DFT results

compound	symmetry	method	result
CuMnBr5	C2/c	r2SCAN+U+rVV10	bulk resistivity times mean free path along the axis where the product is largest 243 ×10⁻¹⁶ Ω m²; degree of transport spin polarisation 100 %
tetragonal Y2PdPt3Si4	P-4m2	r2SCAN	bulk resistivity times mean free path along the axis where the product is largest 21.8 ×10⁻¹⁶ Ω m²
hexagonal Y2Ni3Si	P6_3/mmc	r2SCAN	bulk resistivity times mean free path along the axis where the product is largest 24.6 ×10⁻¹⁶ Ω m²
orthorhombic SrAgSn3	Cmcm	r2SCAN	bulk resistivity times mean free path along the axis where the product is largest 73.3 ×10⁻¹⁶ Ω m²
monoclinic Pd5As	C2/m	r2SCAN	bulk resistivity times mean free path along the axis where the product is largest 17.6 ×10⁻¹⁶ Ω m²
monoclinic PtAuSb4	P2_1/c	r2SCAN	bulk resistivity times mean free path along the axis where the product is largest 20.6 ×10⁻¹⁶ Ω m²
orthorhombic uranium borocarbide	Cmcm	r2SCAN	bulk resistivity times mean free path along the axis where the product is largest 26.8 ×10⁻¹⁶ Ω m²
orthorhombic Nb14RuPt	Cmmm	r2SCAN	bulk resistivity times mean free path along the axis where the product is largest 12.2 ×10⁻¹⁶ Ω m²
ZrTi5N6	C2/m	r2SCAN	bulk resistivity times mean free path along the axis where the product is largest 8.09 ×10⁻¹⁶ Ω m²
tetragonal ZrCo2Cu	P4/mmm	r2SCAN	bulk resistivity times mean free path along the axis where the product is largest 22.1 ×10⁻¹⁶ Ω m²; degree of transport spin polarisation -26 %
Mg5Pt2Ga5	C2/m	r2SCAN	bulk resistivity times mean free path along the axis where the product is largest 19.4 ×10⁻¹⁶ Ω m²
orthorhombic V3Ru3Pt2	Pmmm	r2SCAN	bulk resistivity times mean free path along the axis where the product is largest 14.5 ×10⁻¹⁶ Ω m²; degree of transport spin polarisation 8 %
ScNbRu2	P4/mmm	r2SCAN	bulk resistivity times mean free path along the axis where the product is largest 17.3 ×10⁻¹⁶ Ω m²
orthorhombic BaPd2Si	Pmmn	r2SCAN	bulk resistivity times mean free path along the axis where the product is largest 157 ×10⁻¹⁶ Ω m²
orthorhombic Hf2TaC3	Pnma	r2SCAN	bulk resistivity times mean free path along the axis where the product is largest 16.1 ×10⁻¹⁶ Ω m²
orthorhombic SrPtZn2Ga	Imm2	r2SCAN	bulk resistivity times mean free path along the axis where the product is largest 20.2 ×10⁻¹⁶ Ω m²
Hf3Mn2Al	P4/mmm	r2SCAN	bulk resistivity times mean free path along the axis where the product is largest 41.2 ×10⁻¹⁶ Ω m²
trigonal Zr8Al2C3N3	P-3m1	r2SCAN	bulk resistivity times mean free path along the axis where the product is largest 49.9 ×10⁻¹⁶ Ω m²
tetragonal Ag6(BO4)(SO4)	I4_1/amd	r2SCAN	bulk resistivity times mean free path along the axis where the product is largest 108 ×10⁻¹⁶ Ω m²
monoclinic Sr8In2Ga	C2/m	r2SCAN	bulk resistivity times mean free path along the axis where the product is largest 199 ×10⁻¹⁶ Ω m²; degree of transport spin polarisation 97 %
orthorhombic Mg8Ga3Ge2	Cmmm	r2SCAN	bulk resistivity times mean free path along the axis where the product is largest 110 ×10⁻¹⁶ Ω m²
tetragonal Mn2CoPtN	P4/mmm	r2SCAN	bulk resistivity times mean free path along the axis where the product is largest 28.8 ×10⁻¹⁶ Ω m²
orthorhombic Sc6Pt2Ga	Immm	r2SCAN	bulk resistivity times mean free path along the axis where the product is largest 42.6 ×10⁻¹⁶ Ω m²
orthorhombic LaZnAl	Imma	r2SCAN	bulk resistivity times mean free path along the axis where the product is largest 15.9 ×10⁻¹⁶ Ω m²